Simulation summary

Formula	Functional	Remark	ΔE$_c$ (film relative to the substrate) [eV]
tetragonal ZnSnP$_2$(101)/tetragonal CuInS$_2$(101) interface, coincidence cell 2	r²SCAN+rVV10 with dielectric-dependent hybrid r²SCAN band edges	this method missed its lab check	0.92